First-principles data

When the 10H-SiC (10-10) surface (P3m1) (top layer Si2C2 (out of Si3C3), then Si4C4, from the bulk band edges) is calculated with HSE06, the surface ionization energy is 6.16 eV. Measurements on SiC (phase not stated) find a surface ionisation energy of 6.5 eV (approximate value).